{"compound": "monoclinic HfO2", "space_group": "P21/c", "method": "r2SCAN meta-GGA", "root-mean-square displacement of Hf along one axis at 298 K [Å]": 0.051, "root-mean-square displacement of O along one axis at 298 K [Å]": 0.070}
{"compound": "SnGe3O8", "space_group": "Immm", "method": "r2SCAN meta-GGA", "root-mean-square displacement of Sn along one axis at 298 K [Å]": 0.051, "root-mean-square displacement of Ge along one axis at 298 K [Å]": 0.053, "root-mean-square displacement of O along one axis at 298 K [Å]": 0.066}
{"compound": "Ca2ZrMoO6", "space_group": "P21/c", "method": "r2SCAN+U", "root-mean-square displacement of Ca along one axis at 298 K [Å]": 0.084, "root-mean-square displacement of Zr along one axis at 298 K [Å]": 0.058, "root-mean-square displacement of Mo along one axis at 298 K [Å]": 0.054, "root-mean-square displacement of O along one axis at 298 K [Å]": 0.082}
{"compound": "Ba2EuTaO6", "space_group": "R-3, No. 148", "method": "r2SCAN meta-GGA", "root-mean-square displacement of Ba along one axis at 298 K [Å]": 0.095, "root-mean-square displacement of Eu along one axis at 298 K [Å]": 0.067, "root-mean-square displacement of Ta along one axis at 298 K [Å]": 0.061, "root-mean-square displacement of O along one axis at 298 K [Å]": 0.115}
{"compound": "YMgO(BO3)", "space_group": "Pnma, No. 62", "method": "r2SCAN meta-GGA", "root-mean-square displacement of Y along one axis at 298 K [Å]": 0.067, "root-mean-square displacement of Mg along one axis at 298 K [Å]": 0.101, "root-mean-square displacement of B along one axis at 298 K [Å]": 0.079, "root-mean-square displacement of O along one axis at 298 K [Å]": 0.092}
{"compound": "C4H12N2NiO6S2", "space_group": "P2_1/c, No. 14", "method": "r2SCAN+rVV10", "root-mean-square displacement of N along one axis at 298 K [Å]": 0.122, "root-mean-square displacement of H along one axis at 298 K [Å]": 0.190, "root-mean-square displacement of Ni along one axis at 298 K [Å]": 0.108, "root-mean-square displacement of C along one axis at 298 K [Å]": 0.127, "root-mean-square displacement of O along one axis at 298 K [Å]": 0.132, "root-mean-square displacement of S along one axis at 298 K [Å]": 0.105}
{"compound": "Ni2PdTiO6", "space_group": "R3", "method": "r2SCAN+U", "root-mean-square displacement of Ni along one axis at 298 K [Å]": 0.064, "root-mean-square displacement of Pd along one axis at 298 K [Å]": 0.049, "root-mean-square displacement of Ti along one axis at 298 K [Å]": 0.061, "root-mean-square displacement of O along one axis at 298 K [Å]": 0.070}
{"compound": "ZrSiTe", "space_group": "P4/nmm, No. 129", "method": "r2SCAN+rVV10", "root-mean-square displacement of Zr along one axis at 298 K [Å]": 0.069, "root-mean-square displacement of Si along one axis at 298 K [Å]": 0.077, "root-mean-square displacement of Te along one axis at 298 K [Å]": 0.078}
{"compound": "Sm2MgIrO6", "space_group": "P2_1/c, No. 14", "method": "r2SCAN meta-GGA", "root-mean-square displacement of Sm along one axis at 298 K [Å]": 0.068, "root-mean-square displacement of Mg along one axis at 298 K [Å]": 0.068, "root-mean-square displacement of Ir along one axis at 298 K [Å]": 0.051, "root-mean-square displacement of O along one axis at 298 K [Å]": 0.078}
{"compound": "SrSn4(PO4)6", "space_group": "R-3, No. 148", "method": "r2SCAN meta-GGA", "root-mean-square displacement of Sr along one axis at 298 K [Å]": 0.158, "root-mean-square displacement of Sn along one axis at 298 K [Å]": 0.067, "root-mean-square displacement of P along one axis at 298 K [Å]": 0.069, "root-mean-square displacement of O along one axis at 298 K [Å]": 0.105}
{"compound": "rutile GeO2", "method": "r2SCAN meta-GGA", "root-mean-square displacement of Ge along one axis at 298 K [Å]": 0.049, "root-mean-square displacement of O along one axis at 298 K [Å]": 0.061}
{"compound": "Cs2BeSe2", "space_group": "Cmmm", "method": "r2SCAN+rVV10", "root-mean-square displacement of Cs along one axis at 298 K [Å]": 0.197, "root-mean-square displacement of Be along one axis at 298 K [Å]": 0.172, "root-mean-square displacement of Se along one axis at 298 K [Å]": 0.194}
{"compound": "Mn4Al13Si4", "space_group": "F-43m", "method": "r2SCAN meta-GGA", "root-mean-square displacement of Mn along one axis at 298 K [Å]": 0.064, "root-mean-square displacement of Al along one axis at 298 K [Å]": 0.087, "root-mean-square displacement of Si along one axis at 298 K [Å]": 0.073}
{"compound": "hexagonal ZrO", "space_group": "P-62m", "method": "r2SCAN meta-GGA", "root-mean-square displacement of Zr along one axis at 298 K [Å]": 0.050, "root-mean-square displacement of O along one axis at 298 K [Å]": 0.064}
{"compound": "BaMgS2", "space_group": "Pmmn, No. 59", "method": "r2SCAN+rVV10", "root-mean-square displacement of Ba along one axis at 298 K [Å]": 0.103, "root-mean-square displacement of Mg along one axis at 298 K [Å]": 0.096, "root-mean-square displacement of S along one axis at 298 K [Å]": 0.100}
{"compound": "Y2WO6", "space_group": "P4_2/mnm, No. 136", "method": "r2SCAN meta-GGA", "root-mean-square displacement of Y along one axis at 298 K [Å]": 0.081, "root-mean-square displacement of W along one axis at 298 K [Å]": 0.059, "root-mean-square displacement of O along one axis at 298 K [Å]": 0.089}
{"compound": "LaNiF5", "space_group": "C2/c, No. 15", "method": "r2SCAN+U", "root-mean-square displacement of La along one axis at 298 K [Å]": 0.084, "root-mean-square displacement of Ni along one axis at 298 K [Å]": 0.085, "root-mean-square displacement of F along one axis at 298 K [Å]": 0.154}